{"formula": "Pb2SnTiO6", "sg": "Fm-3m, #225", "xc": "PBEsol", "unit cell volume (Z = 4) [Å³]": 510.1, "volume per atom [Å³]": 12.75}
{"formula": "TlAgRe2O8", "sg": "C2/m, #12", "xc": "r²SCAN+rVV10", "cell volume [Å³]": 381.6, "number of formula units Z": 2, "volume per atom [Å³]": 15.90}
{"formula": "Cd3HgSe2STe", "sg": "Cm, #8", "xc": "HSE06", "volume of the unit cell [Å³]": 474.5, "number of formula units Z": 2, "volume per atom [Å³]": 29.66}
{"formula": "titanium monosilicide", "sg": "Fm-3m, #225", "xc": "r2SCAN", "cell volume [Å³]": 131.8, "number of formula units Z": 4, "volume per atom [Å³]": 16.47}
{"formula": "NbVOBr5", "sg": "P1, #1", "xc": "r²SCAN+rVV10", "volume of the conventional unit cell [Å³]": 214.8, "number of atoms in the cell": 8}
{"formula": "Si4Ge3Sn", "sg": "Pmm2, #25", "xc": "LDA", "conventional cell volume (8 atoms) [Å³]": 177.2}
{"formula": "WNbO4", "sg": "Cmmm, #65", "xc": "PBE", "cell volume [Å³]": 139.8, "number of formula units Z": 2}
{"formula": "LaNb7O12", "sg": "P21/c, #14", "xc": "r2SCAN", "unit cell volume [Å³]": 997.6, "number of formula units Z": 4}
{"formula": "Ba2LaRu6Sb6", "sg": "Fmmm, #69", "xc": "PET-OMAD-S (machine-learned potential)", "cell volume [Å³]": 1357, "number of atoms in the cell": 60, "volume per atom [Å³]": 22.62}
{"formula": "CsNdTe2", "sg": "P63/mmc, #194", "xc": "PBE", "unit cell volume [Å³]": 338.4, "number of formula units Z": 2, "volume per atom [Å³]": 42.30}
{"formula": "Li2ThO3", "sg": "C2/c, #15", "xc": "r2SCAN", "unit cell volume [Å³]": 341.8, "number of atoms in the cell": 24}
{"formula": "TeP2O6F2", "sg": "P-3, #147", "xc": "r²SCAN+D3(BJ)", "cell volume V [Å³]": 154.3, "number of formula units Z": 1}
{"formula": "Ba2SrGa2", "sg": "P-3m1", "xc": "HSE06", "cell volume V [Å³]": 195.8, "number of formula units Z": 1}
{"formula": "Sn3AsO4F3", "sg": "R3, #146", "xc": "PBEsol", "volume of the conventional unit cell (hexagonal axes) [Å³]": 575.7, "number of atoms in the cell": 33}
{"formula": "Mn3Ti3Sb2O16", "sg": "P1", "xc": "r²SCAN+U", "volume of the conventional unit cell (Z = 1) [Å³]": 280.6, "volume per atom [Å³]": 11.69}
{"formula": "NaAsSe2", "sg": "Pbca, #61", "xc": "r2SCAN", "volume of the conventional unit cell [Å³]": 1718, "number of atoms in the cell": 64}
{"formula": "C2Ge5Si5", "sg": "Pm, #6", "xc": "GFN1-xTB (tight binding)", "remark": "doubtful: it relaxed to a cell whose proportions differ from the given one's by over 8%", "unit cell volume [Å³]": 235.0, "number of atoms in the cell": 12}
{"formula": "barium metaantimonate", "sg": "C2/c, #15", "xc": "r2SCAN", "unit-cell volume [Å³]": 556.2, "number of atoms in the cell": 36}
{"formula": "P2O3", "sg": "Cmc21", "xc": "PBEsol", "unit cell volume (20 atoms) [Å³]": 314.4}
{"formula": "InAl", "sg": "Pmmn, #59", "xc": "PET-OMat-S (machine-learned potential)", "remark": "doubtful: it relaxed to a cell whose proportions differ from the given one's by over 8%", "unit cell volume [Å³]": 91.71, "number of formula units Z": 2, "volume per atom [Å³]": 22.93}
{"formula": "Sc6Ru3Pd2", "sg": "Immm, #71", "xc": "HSE06", "volume of the conventional unit cell [Å³]": 395.7, "number of atoms in the cell": 22}
{"formula": "Sn3(PO4)Br3", "sg": "R3, #146", "xc": "r²SCAN+rVV10", "unit-cell volume (hexagonal axes) [Å³]": 804.2, "number of atoms in the cell": 33}
{"formula": "Ga5P3As2", "sg": "R3m, #160", "xc": "PBE", "conventional cell volume (hexagonal axes) [Å³]": 658.8, "number of atoms in the cell": 30}
{"formula": "TiNiSi-type MnCoGe", "xc": "r2SCAN", "unit-cell volume (12 atoms) [Å³]": 155.6}